Computed values

rock-salt ScSb (Fm-3m) was studied in r2SCAN, where its unit cell volume equals 203.6 Å³ and its number of atoms in the cell equals 8. Within vdW-DF, BaLaZn2Si2 (P-3m1) is found to have a unit cell volume of 156.5 Å³ and a number of atoms in the cell of 6. SnSb (tin antimonide) (Pmna) was studied in PBE, where its unit cell volume equals 237.1 Å³ and its number of formula units Z equals 4. WS3 (tungsten sulfide) (P4/ncc) was studied in r2SCAN+D3(BJ), where its unit cell volume equals 383.4 Å³ and its number of atoms in the cell equals 16.